DFT results

LiSbTe2 [No. 166] by HSE06+D3 → theoretical band gap 0.88 eV
BST50 [No. 8], neutral Ti-site vacancy (V_Ti) (site 1 of 2), 30-atom simulation cell, with respect to the elemental phases by revPBE (remark: doubtful: it includes the strain energy of another functional's geometry) → defect formation energy 14.16 eV
Sn5Au4 [No. 87] by DFT (PBEsol) → density 10.32 g/cm³, states at Fermi level 0.44 per eV per atom
ThSCl2 [Pnma], no spin by r2SCAN+D4 → density 5.77 g/cm³
RhTeBr [No. 166] by vdW-DF-cx → energy of formation -0.41 eV/atom
nickel chromate [No. 63] by r2SCAN meta-GGA → theoretical least direct gap 1.71 eV
Mn2TaO6 [P42/mnm] by r2SCAN meta-GGA (remark: the magnetic order is undecided) → largest atomic moment 2.81 μB, magnetisation 0.00 T, size of the spin polarisation at Fermi level 0.0 %, lead of parallel spins over the best other order -2.2 meV per magnetic atom
zinc-blende boron nitride by PBE0 → theoretical band gap 6.66 eV; vs measured: band gap 6.0 eV (cubic)